DFT results

RbVN2 in Fd-3m by rev-vdW-DF2 => volume of the conventional unit cell 570.5 Å³, number of atoms in the cell 32
Cs₂AuF in #47 by r2SCAN => conventional cell volume (12 atoms) 416.4 Å³
BaZnOS (barium zinc oxysulfide) in #63 by r2SCAN+rVV10 => unit cell volume (Z = 4) 307.8 Å³, volume per atom 19.24 Å³
Sr₅Sn₃ in #140 by r2SCAN => cell volume V 1218 Å³, number of atoms in the cell 32
ordered Sc₀.₅In₀.₅WN₃ in #6 by SevenNet-0 (machine-learned potential) => cell volume V 142.9 Å³, number of atoms in the cell 10, volume per atom 14.29 Å³
PbGe2Si5 in R3m by GFN1-xTB (tight binding) => unit cell volume (hexagonal axes, Z = 3) 593.0 Å³
TiMn₂₀Si₇ in #148 by r2SCAN => unit-cell volume (hexagonal axes) 953.4 Å³, number of atoms in the cell 84, volume per atom 11.35 Å³
Mo₃C₂ in #127 by mBEEF => unit cell volume 108.1 Å³, number of formula units Z 2
γ-tin nitride by PET-OMAD-S (machine-learned potential) => conventional cell volume (Z = 8) 738.6 Å³
MoW₂Se₃Te₃ in #156 by rev-vdW-DF2 => unit cell volume 206.9 Å³, number of atoms in the cell 9, volume per atom 22.99 Å³
δ-tungsten mononitride in #187 by PET-OMat-S (machine-learned potential) => conventional cell volume 20.73 Å³, number of formula units Z 1
LaIrAu in #187 by BLYP => conventional cell volume (Z = 1) 75.58 Å³
YAgCuZn in #216 by LDA => unit cell volume (16 atoms) 270.1 Å³
ordered TiSi₀.₅Ge₀.₅ in #47 by PBE => conventional cell volume 61.92 Å³, number of atoms in the cell 4, volume per atom 15.48 Å³
WAlB (tungsten aluminum boride) in #63 by r2SCAN => volume of the unit cell 138.4 Å³, number of formula units Z 4, volume per atom 11.53 Å³
Cu₄TiS₄ in #121 by r2SCAN+D4 => cell volume V (18 atoms) 305.1 Å³